Within r2SCAN+rVV10, Ca4MgAl2Si3O14 (#1) is found to have a unit cell volume (24 atoms) of 299.3 Å³.
Within PET-MAD-S 1.6 (machine-learned potential), NbMoW12Al2 (C2/m) is found to have a volume of the conventional unit cell of 508.5 Å³ and a number of atoms in the cell of 32.
Within PET-OMat-S (machine-learned potential), V5Mo2 (#139) is found to have a volume of the unit cell (14 atoms) of 197.6 Å³ and a volume per atom of 14.11 Å³.
V3Mo3Al (#2) was studied in MACE-MPA-0 (machine-learned potential), where its conventional cell volume equals 204.2 Å³ and its number of atoms in the cell equals 14.
NaLiPdZnO4 (P2/m) was studied in HSEsol, where its volume of the conventional unit cell equals 80.37 Å³ and its number of atoms in the cell equals 8.
Within DFT (LDA), AlAsSe (#11) is found to have a unit-cell volume of 151.4 Å³, a number of atoms in the cell of 6 and a volume per atom of 25.23 Å³.
K3Sc2V3O12 (Ia-3d) was studied in DFT-PBEsol, where its unit cell volume equals 2184 Å³ and its number of formula units Z equals 8.
Within DFT-r2SCAN, WReAl2 (#51) is found to have a unit-cell volume of 117.3 Å³ and a number of atoms in the cell of 8.
Within HSEsol+SOC, Ta2CB (#164) is found to have a cell volume of 96.53 Å³ and a number of formula units Z of 2.
Within r2SCAN+rVV10, tetragonal rubidium hexaiodostannate is found to have a volume of the conventional unit cell of 750.4 Å³, a number of atoms in the cell of 18 and a volume per atom of 41.69 Å³.
Within r2SCAN+SOC, Zr3Ru (#71) is found to have a cell volume V (Z = 2) of 160.9 Å³.
Li3Au8 (C2/m) was studied in DFT-r2SCAN, where its volume of the conventional unit cell equals 362.0 Å³ and its number of formula units Z equals 2.
Within optB86b-vdW, indium sulfide (In2S3) (#166) is found to have a cell volume V (hexagonal axes, Z = 3) of 336.8 Å³.
dinickel boride (Ni2B) (#189) was studied in MACE-MPA-0 (machine-learned potential), where its conventional cell volume equals 80.03 Å³ and its number of atoms in the cell equals 9.
B3 beryllium sulfide was studied in M06-SX, where its cell volume V equals 113.9 Å³ and its number of atoms in the cell equals 8.
Within DFT-HSE06, MgAlIn2 (#119) is found to have a cell volume V (Z = 2) of 179.0 Å³ and a volume per atom of 22.38 Å³.
BN (Fmm2) was studied in rev-vdW-DF2, where its cell volume V (Z = 4) equals 72.11 Å³ and its volume per atom equals 9.014 Å³.
Within DFT-PBE, zinc blende mercury selenide is found to have a volume of the unit cell of 247.1 Å³ and a number of atoms in the cell of 8.
Within DFT-HSE06, YPd3Ga4 (P4/mmm) is found to have a unit cell volume of 145.6 Å³ and a number of atoms in the cell of 8.
CdZn7S6Te2 (P3m1) was studied in PET-OMat-S (machine-learned potential), where its unit cell volume (16 atoms) equals 370.6 Å³ and its volume per atom equals 23.16 Å³.
Within PW91, NbRh (#194) is found to have a unit-cell volume (4 atoms) of 72.97 Å³ and a volume per atom of 18.24 Å³.
Within DFT-r2SCAN, ZrTaPt (#129) is found to have a unit cell volume (6 atoms) of 114.2 Å³.
Zr2RuZn (P4/mmm) was studied in PET-MAD-S 1.6 (machine-learned potential), where its cell volume equals 71.66 Å³ and its number of formula units Z equals 1.
Al3GaPAsSb2 (#38) was studied in r2SCAN+D4, where its unit-cell volume equals 400.2 Å³, its number of atoms in the cell equals 16 and its volume per atom equals 25.01 Å³.